DFT results

Calculations on C₁₁H₁₀BF₂IN₂ (space group #2) with r2SCAN+rVV10 yield an electrons per atom (filled shells, N 2p) of 3.5, a band centre from the valence band top (filled shells, N 2p) of -5.66 eV, an electrons per atom (filled shells, I 5p) of 4.9, a band centre from the valence band top (filled shells, I 5p) of -2.15 eV, an electrons per atom (filled shells, F 2p) of 5.5 and a band centre from the valence band top (filled shells, F 2p) of -4.96 eV.

With r2SCAN, we obtain for Ba₃WO₅Br₂ (space group #63) an electrons per atom (filled shells, Ba 5p) of 5.9, a band centre from the valence band top (filled shells, Ba 5p) of -10.64 eV, an electrons per atom (filled shells, W 5d) of 3.1, a band centre from the valence band top (filled shells, W 5d) of -3.72 eV, an electrons per atom (filled shells, O 2p) of 5.1 and a band centre from the valence band top (filled shells, O 2p) of -1.92 eV.

With r2SCAN+rVV10, we obtain for Cs₂KHgCl₅ (space group #36) an electrons per atom (filled shells, Cs 5p) of 6.0, a band centre from the valence band top (filled shells, Cs 5p) of -5.98 eV, an electrons per atom (filled shells, K 3p) of 6.0, a band centre from the valence band top (filled shells, K 3p) of -11.24 eV, an electrons per atom (filled shells, Hg 5d) of 10 and a band centre from the valence band top (filled shells, Hg 5d) of -5.12 eV.

With r2SCAN, we obtain for Sc₂MgPd₄Ga (space group #166) an electrons per atom (filled shells, Ga 4p) of 2.6 and a band centre from the Fermi level (filled shells, Ga 4p) of -2.97 eV.

Calculations on Cs2PbO2 (space group P-1) with r2SCAN+rVV10 yield an electrons per atom (filled shells, Cs 5p) of 5.9, a band centre from the valence band top (filled shells, Cs 5p) of -8.21 eV, an electrons per atom (filled shells, Pb 6s) of 1.5, a band centre from the valence band top (filled shells, Pb 6s) of -6.39 eV, an electrons per atom (filled shells, Pb 6p) of 1.4 and a band centre from the valence band top (filled shells, Pb 6p) of -2.04 eV.

With r2SCAN, we obtain for Ca₃U₂PuN₆ (space group #12) an electrons per atom (filled shells, U 6d) of 1.9, a band centre from the Fermi level (filled shells, U 6d) of -3.98 eV, an electrons per atom (filled shells, U 5f) of 2.7, a band centre from the Fermi level (filled shells, U 5f) of -1.75 eV, an electrons per atom (filled shells, Pu 6d) of 1.6 and a band centre from the Fermi level (filled shells, Pu 6d) of -3.57 eV.

Calculations on Y₃Zn₉Ga₂ (space group #71) with r2SCAN yield an electrons per atom (filled shells, Y 4d) of 2.7, a band centre from the Fermi level (filled shells, Y 4d) of -2.07 eV, an electrons per atom (filled shells, Zn 3d) of 9.9, a band centre from the Fermi level (filled shells, Zn 3d) of -7.46 eV, an electrons per atom (filled shells, Ga 4s) of 1.4 and a band centre from the Fermi level (filled shells, Ga 4s) of -6.68 eV.

With r2SCAN, we obtain for LaCu6Ge2 (space group P4/mmm) an electrons per atom (filled shells, Ge 4s) of 1.4, a band centre from the Fermi level (filled shells, Ge 4s) of -9.07 eV, an electrons per atom (filled shells, Ge 4p) of 3.2 and a band centre from the Fermi level (filled shells, Ge 4p) of -3.36 eV.

With r2SCAN+rVV10, we obtain for BaAg₂SnSb₂ (space group #164) an electrons per atom (filled shells, Sn 5p) of 2.2, a band centre from the Fermi level (filled shells, Sn 5p) of -3.72 eV, an electrons per atom (filled shells, Sb 5s) of 1.7, a band centre from the Fermi level (filled shells, Sb 5s) of -9.27 eV, an electrons per atom (filled shells, Sb 5p) of 4.1 and a band centre from the Fermi level (filled shells, Sb 5p) of -2.47 eV.

With r2SCAN+rVV10, we obtain for Tl3Y2BiS6 (space group C2/m) an electrons per atom (filled shells, Bi 6p) of 2.1, an electrons per atom (filled shells, S 3p) of 4.7 and a band centre from the valence band top (filled shells, S 3p) of -2.54 eV.

With r2SCAN, we obtain for AuAsOSe (space group #4) an electrons per atom (filled shells, Au 5d) of 9.6, a band centre from the valence band top (filled shells, Au 5d) of -2.67 eV, an electrons per atom (filled shells, As 4s) of 1.5, a band centre from the valence band top (filled shells, As 4s) of -8.86 eV, an electrons per atom (filled shells, As 4p) of 2.0 and a band centre from the valence band top (filled shells, As 4p) of -4.21 eV.

Calculations on AgRhF₆ (space group #2) with r2SCAN yield an electrons per atom (filled shells, Ag 4d) of 9.4, a band centre from the valence band top (filled shells, Ag 4d) of -2.34 eV, an electrons per atom (filled shells, Rh 4d) of 6.6, a band centre from the valence band top (filled shells, Rh 4d) of -3.71 eV, an electrons per atom (filled shells, F 2p) of 5.5 and a band centre from the valence band top (filled shells, F 2p) of -3.99 eV.

Calculations on Hf₄FeCo₂ (space group #166) with r2SCAN yield an electrons per atom (filled shells, Hf 5d) of 3.1, a band centre from the Fermi level (filled shells, Hf 5d) of -2.35 eV, an electrons per atom (filled shells, Fe 3d) of 6.9, a band centre from the Fermi level (filled shells, Fe 3d) of -1.76 eV, an electrons per atom (filled shells, Co 3d) of 7.8 and a band centre from the Fermi level (filled shells, Co 3d) of -2.36 eV.

Calculations on ScZrZnIn (space group #47) with r2SCAN yield an electrons per atom (filled shells, In 5s) of 1.2, a band centre from the Fermi level (filled shells, In 5s) of -6.15 eV, an electrons per atom (filled shells, In 5p) of 2.8 and a band centre from the Fermi level (filled shells, In 5p) of -2.45 eV.

Calculations on Ti₃Ni₃PdAs₄ (space group #6) with r2SCAN yield an electrons per atom (filled shells, Ti 3d) of 3.0, a band centre from the Fermi level (filled shells, Ti 3d) of -2.31 eV, an electrons per atom (filled shells, Ni 3d) of 8.9, a band centre from the Fermi level (filled shells, Ni 3d) of -2.27 eV, an electrons per atom (filled shells, Pd 4d) of 9.1 and a band centre from the Fermi level (filled shells, Pd 4d) of -4.30 eV.

Calculations on RbCo2RhCl8 (space group R-3) with r2SCAN+U+rVV10 yield an electrons per atom (filled shells, Cl 3p) of 5.5 and a band centre from the valence band top (filled shells, Cl 3p) of -2.45 eV.

With r2SCAN, we obtain for Y3Zn3Ge (space group Imm2) an electrons per atom (filled shells, Y 4d) of 2.3, a band centre from the Fermi level (filled shells, Y 4d) of -1.65 eV, an electrons per atom (filled shells, Zn 3d) of 9.9, a band centre from the Fermi level (filled shells, Zn 3d) of -7.31 eV, an electrons per atom (filled shells, Ge 4s) of 1.5 and a band centre from the Fermi level (filled shells, Ge 4s) of -8.80 eV.

With r2SCAN+rVV10, we obtain for Fr2KScI6 (space group Fm-3m) an electrons per atom (filled shells, K 3p) of 6.0, a band centre from the valence band top (filled shells, K 3p) of -12.84 eV, an electrons per atom (filled shells, Sc 3d) of 1.6, an electrons per atom (filled shells, I 5p) of 5.6 and a band centre from the valence band top (filled shells, I 5p) of -1.22 eV.

Calculations on AuSn2S (space group R-3m) with r2SCAN yield an electrons per atom (filled shells, Au 5d) of 9.6, a band centre from the Fermi level (filled shells, Au 5d) of -5.10 eV, an electrons per atom (filled shells, Sn 5s) of 1.8, a band centre from the Fermi level (filled shells, Sn 5s) of -6.76 eV, an electrons per atom (filled shells, Sn 5p) of 2.1 and a band centre from the Fermi level (filled shells, Sn 5p) of -4.05 eV.

Calculations on Sr2YBiO6 (space group P21/c) with r2SCAN yield an electrons per atom (filled shells, Y 4d) of 1.3, a band centre from the valence band top (filled shells, Y 4d) of -1.87 eV, an electrons per atom (filled shells, Bi 6s) of 1.0, a band centre from the valence band top (filled shells, Bi 6s) of -7.98 eV, an electrons per atom (filled shells, Bi 6p) of 1.1 and a band centre from the valence band top (filled shells, Bi 6p) of -3.36 eV.

Calculations on RhHf₃S₆ (space group #148) with r2SCAN yield an electrons per atom (filled shells, Rh 4d) of 8.1, a band centre from the Fermi level (filled shells, Rh 4d) of -2.71 eV, an electrons per atom (filled shells, Hf 5d) of 2.8, an electrons per atom (filled shells, S 3p) of 4.5 and a band centre from the Fermi level (filled shells, S 3p) of -4.47 eV.

Calculations on CsCaInO₃ (space group #63) with r2SCAN yield an electrons per atom (filled shells, Cs 5p) of 5.9, a band centre from the valence band top (filled shells, Cs 5p) of -7.36 eV, an electrons per atom (filled shells, In 5s) of 0.6, a band centre from the valence band top (filled shells, In 5s) of -4.47 eV, an electrons per atom (filled shells, In 5p) of 0.8 and a band centre from the valence band top (filled shells, In 5p) of -2.66 eV.

With r2SCAN, we obtain for WRhIr₄ (space group #65) an electrons per atom (filled shells, W 5d) of 4.8, a band centre from the Fermi level (filled shells, W 5d) of -3.98 eV, an electrons per atom (filled shells, Rh 4d) of 8.1, a band centre from the Fermi level (filled shells, Rh 4d) of -3.70 eV, an electrons per atom (filled shells, Ir 5d) of 7.9 and a band centre from the Fermi level (filled shells, Ir 5d) of -3.73 eV.

With r2SCAN, we obtain for CaNi₄Ir (space group #65) an electrons per atom (filled shells, Ni 3d) of 8.8, a band centre from the Fermi level (filled shells, Ni 3d) of -1.92 eV, an electrons per atom (filled shells, Ir 5d) of 8.2 and a band centre from the Fermi level (filled shells, Ir 5d) of -2.95 eV.